First-principles data

r²SCAN gives Hf on Zr's site in amorphous ZrSiO4 (mean over sites) (remark: the same calculation in HSE06 failed its lab check; a learned potential made the glass) a (0/+1) CTL above the VBM of 0.03 eV and a (-1/0) CTL above the VBM of 4.20 eV.

HSE predicts that a N_{Te} center in ScInTe₃ (No. 36) (Wyckoff site 4a, x = 0, y = 0.4, z = 0.69) has a (-1/0) CTL above the VBM of 0.03 eV and a (-1/0) CTL below the CBM of 1.13 eV.